Calculated properties

* NbSeCl [P-3m1]: PET-MAD, harmonic (on a structure that the potential relaxed and DFT didn't) upper-to-lower edge frequency ratio of the lowest phonon band gap (machine-learning potential, 1 if no gap) 1.16, E_ZP (ML potential) 37.8 meV atom⁻¹, vibrational contribution to the entropy at T = 298 K (ML potential) 87.6 J/(mol K), constant-volume heat capacity C_V at 298 K (MLIP, harmonic approximation) 68.4 J/(mol K)
* tetragonal Hf2Ta5Ga intermetallic [P4/mmm]: PET-OMat, harmonic, on a structure that the potential relaxed and DFT didn't upper-to-lower edge frequency ratio of the lowest phonon band gap (machine-learning potential, 1 if no gap) 1, E_ZP (ML potential) 21.0 meV atom⁻¹, vibrational contribution to the entropy at T = 298 K (ML potential) 336.8 J/(mol K)
* tetragonal ThZrSn intermetallic [I4/mmm]: PET-OMat, harmonic (on a structure that the potential relaxed and DFT didn't) upper-to-lower edge frequency ratio of the lowest phonon band gap (machine-learning potential, 1 if no gap) 1, E_ZP (ML potential) 20.3 meV atom⁻¹, vibrational contribution to the entropy at T = 298 K (ML potential) 129.6 J/(mol K), constant-volume heat capacity C_V at 298 K (MLIP, harmonic approximation) 72.9 J/(mol K)
* NaNi2TeO6 [C2], element: Ni: a learned potential, harmonic, on a structure that the potential relaxed and DFT didn't upper-to-lower edge frequency ratio of the lowest phonon band gap (machine-learning potential, 1 if no gap) 1.01, E_ZP (ML potential) 71.7 meV atom⁻¹, vibrational contribution to the entropy at T = 298 K (ML potential) 173 J/(mol K), average vibrational frequency of Ni from a machine-learning potential 277 cm-1, one-dimensional root-mean-square displacement of nickel at 298 K (MLIP) 0.074 Å
* cubic Al3Na3B4O12 [I-43d], element: Na: a learned potential, harmonic, on a structure that the potential relaxed and DFT didn't upper-to-lower edge frequency ratio of the lowest phonon band gap (machine-learning potential, 1 if no gap) 1.09, E_ZP (ML potential) 101.4 meV atom⁻¹, vibrational contribution to the entropy at T = 298 K (ML potential) 367 J/(mol K), average vibrational frequency of Na from a machine-learning potential 186 cm-1, one-dimensional root-mean-square displacement of sodium at 298 K (MLIP) 0.156 Å
* tetragonal Lu6YOs3 intermetallic [P4/mmm], element: Y: a learned potential, harmonic, on a structure that the potential relaxed and DFT didn't upper-to-lower edge frequency ratio of the lowest phonon band gap (machine-learning potential, 1 if no gap) 1, E_ZP (ML potential) 20.5 meV atom⁻¹, vibrational contribution to the entropy at T = 298 K (ML potential) 426 J/(mol K), average vibrational frequency of Y from a machine-learning potential 95 cm-1
* triclinic sodium palladium oxide (Na2Pd2O3) [P-1], element: Pd: PET-MAD, harmonic (on a structure that the potential relaxed and DFT didn't) upper-to-lower edge frequency ratio of the lowest phonon band gap (machine-learning potential, 1 if no gap) 1.12, E_ZP (ML potential) 57.0 meV atom⁻¹, vibrational contribution to the entropy at T = 298 K (ML potential) 154.0 J/(mol K), constant-volume heat capacity C_V at 298 K (MLIP, harmonic approximation) 142.1 J/(mol K), average vibrational frequency of Pd from a machine-learning potential 196 cm-1, one-dimensional root-mean-square displacement of palladium at 298 K (MLIP) 0.071 Å
* tetragonal barium scandium oxide (Ba2Sc2O5) [P4/mmm]: PET-MAD, harmonic (on a structure that the potential relaxed and DFT didn't) upper-to-lower edge frequency ratio of the lowest phonon band gap (machine-learning potential, 1 if no gap) 1.09, E_ZP (ML potential) 51.6 meV atom⁻¹, vibrational contribution to the entropy at T = 298 K (ML potential) 226.8 J/(mol K), constant-volume heat capacity C_V at 298 K (MLIP, harmonic approximation) 188.1 J/(mol K)
* monoclinic potassium sodium tin oxide (KNaSn2O3) [Cm]: PET-MAD, harmonic (on a structure that the potential relaxed and DFT didn't) upper-to-lower edge frequency ratio of the lowest phonon band gap (machine-learning potential, 1 if no gap) 1.16, E_ZP (ML potential) 44.2 meV atom⁻¹, vibrational contribution to the entropy at T = 298 K (ML potential) 212.1 J/(mol K), constant-volume heat capacity C_V at 298 K (MLIP, harmonic approximation) 151.9 J/(mol K)
* Na2Nb3Tc3Te6 [P-6], element: Na: a learned potential, harmonic, on a structure that the potential relaxed and DFT didn't upper-to-lower edge frequency ratio of the lowest phonon band gap (machine-learning potential, 1 if no gap) 1.05, E_ZP (ML potential) 27.8 meV atom⁻¹, vibrational contribution to the entropy at T = 298 K (ML potential) 517 J/(mol K), average vibrational frequency of Na from a machine-learning potential 104 cm-1, one-dimensional root-mean-square displacement of sodium at 298 K (MLIP) 0.186 Å
* trigonal potassium gold sulfide (KAu3S2) [P-3m1], element: K: PET-MAD, harmonic (on a structure that the potential relaxed and DFT didn't) upper-to-lower edge frequency ratio of the lowest phonon band gap (machine-learning potential, 1 if no gap) 2.6, E_ZP (ML potential) 25.1 meV atom⁻¹, vibrational contribution to the entropy at T = 298 K (ML potential) 285.0 J/(mol K), constant-volume heat capacity C_V at 298 K (MLIP, harmonic approximation) 141.0 J/(mol K), average vibrational frequency of K from a machine-learning potential 59 cm-1
* trigonal Na2KI3O9 [P3c1], element: K: a learned potential, harmonic, on a structure that the potential relaxed and DFT didn't upper-to-lower edge frequency ratio of the lowest phonon band gap (machine-learning potential, 1 if no gap) 1.48, E_ZP (ML potential) 56.9 meV atom⁻¹, vibrational contribution to the entropy at T = 298 K (ML potential) 405 J/(mol K), average vibrational frequency of K from a machine-learning potential 120 cm-1